- C14H8CdN4O4 (space group No. 14): r2SCAN+rVV10 shear modulus 13.4 GPa, Young's modulus 35.8 GPa, Poisson ratio 0.34, density 2.18 g/cm³, hydrostatic bulk modulus 23.1 GPa, universal anisotropy index 6.0
- CoCu2Ni6 (space group No. 187): r2SCAN with spin–orbit coupling spin magnetisation 0.67 T
- DyMoO4Cl (space group C2/m), Cl on O's site, site 8j at 0.2 0.31 0.15: r2SCAN with HSE06 band edges (remark: 4f levels left out) transition level above valence band (+1/0) 2.41 eV, transition level below conduction band (+1/0) 1.39 eV
- Ge4Ir2Sr3 (space group No. 12): r2SCAN meta-GGA resistivity times mean free path along worst axis 34.9 ×10⁻¹⁶ Ω m²